crystal; symmetry; theory; result
rock-salt CsI; -; r²SCAN+rVV10; NN Cs–I separation 3.84 Å
tetragonal RhNiYB2C; I-4m2; r²SCAN; "NN B–C separation 1.50 Å; NN Ni–B separation 2.13 Å; NN Rh–B separation 2.13 Å; NN Y–C separation 2.55 Å"
CsKNaH3; P21/m; r²SCAN; "NN Na–H separation 2.30 Å; NN K–H separation 2.80 Å; NN Cs–H separation 3.08 Å"
trigonal CoAg2Rb3Cl9; P-3m1; r²SCAN+U+rVV10; "NN Co–Cl separation 2.42 Å; NN Ag–Cl separation 2.52 Å; NN Rb–Cl separation 3.51 Å"
orthorhombic PuLa2O6; Immm; r²SCAN; "NN Pu–O separation 2.12 Å; NN La–O separation 2.41 Å"
orthorhombic Sm2Te2S; Cmcm; r²SCAN+rVV10; "NN Sm–S separation 2.80 Å; NN Sm–Te separation 3.08 Å"
trigonal Co2Fe; P-3m1; r²SCAN; "NN Fe–Co separation 2.44 Å; smallest cobalt–cobalt separation d_min 2.45 Å"
orthorhombic AuRh3Zr4; Imm2; r²SCAN; "NN Zr–Rh separation 2.70 Å; NN Zr–Au separation 2.85 Å"